First-principles data

* nickel(II) molybdate (R$\bar{3}$), (0001) slab: r²SCAN+U+rVV10 surface semilocal ionisation energy 8.84 eV, surface semilocal electron affinity 5.65 eV
* Rh$_6$Zn$_5$B (Immm): r2SCAN meta-GGA resistivity times mean free path along worst axis 11.1 ×10⁻¹⁶ Ω m²
* HfZrSbAs (P$\bar{3}$m1): DFT (PBEsol) volume 21.4 Å³/atom
* YCu$_2$ScTe$_4$ (P2/m): r²SCAN + SOC (remark: The undoped crystal's own electrons and holes change the coefficient by 10 μV/K or more up to 10¹⁸ per cm³ at 300 K, up to 10¹⁹ at 600 K and up to 10²⁰ at 900 K, and the second set's often at heavier doping and lower temperature too. Those values hang on the gap, and on giving electrons and holes the same relaxation time. r2SCAN usually makes a gap too narrow. HSE06 gives these bands a gap of 0.49 eV) undoped Seebeck coefficient (300 K) 36 μV/K, undoped Seebeck coefficient (600 K) 42 μV/K, undoped Seebeck coefficient (900 K) 48 μV/K
* AgHg$_2$AlS$_4$ (I$\bar{4}$2m), (100) slab, slab thickness = 11.5 Å: DFT-LDA surface electron affinity 5.22 eV
* Cs$_2$Hg$_3$Se$_4$ (Ibam): HSE06 hybrid DFT computed least direct gap 2.27 eV; vs experiment: band gap = 2.6 eV
* Ba$_6$S$_5$Te (C2/m), [001]–[010] shear strain: +6.75%: HSE06 hybrid DFT computed band gap 2.72 eV
* FrFePO$_4$·6H$_2$O (Imm2): r²SCAN+U site moments (Fe) 3.51 μB
* lithium calcium germanate (I$\bar{4}$2m): HSE06 hybrid DFT computed band gap 6.18 eV
* BaZnGe$_2$O$_6$ (R$\bar{3}$), in the SrZnGe$_2$O$_6$ lattice: DSH computed band gap 6.87 eV
* RbOsHBr$_6$ (P1): r²SCAN+rVV10 electron density of states mass 15 m_e, effective density of conduction states at 300 K 1.5e+21 per cm³, distance to the next conduction band of its spin 0.07 eV, hole mass 5.1 m_e, hole density of states mass 4.9 m_e, effective density of valence states at 300 K 2.7e+20 per cm³
* MnZr$_2$Se$_4$ (C2/m), element: Mn: r²SCAN+U+V (U and V by linear response) largest moment of an atom by r2SCAN+U+V 4.52 μB
* Li2B12H12 (P21/c): r²SCAN shifted to the HSE06 gap refractive index at 589 nm (at 25° from c) 1.80, refractive index at 589 nm (along b) 1.82, refractive index at 589 nm (at 16° from a) 1.82
* potassium calcium niobate (P2$_1$/m): r²SCAN shifted to the HSE06 gap onset of direct absorption at 1 per μm 4.23 eV, computed onset above band gap 0.78 eV, onset of direct absorption at 10 per μm 5.09 eV, direct absorption at 589 nm 0.00 per μm, efficiency of an ideal solar cell 0.5 μm thick by direct absorption 0.1 %
* KCuS (Pnma), K$_\text{i}$ center, Δμ at the growth limit of lowest defect ΔH$_f$: r²SCAN+rVV10 with HSE06 band edges formation energy with Fermi level in mid gap 0.94 eV
* Bi$_3$ScO$_6$ (R$\bar{3}$): r2SCAN meta-GGA highest polar longitudinal frequency 631 cm-1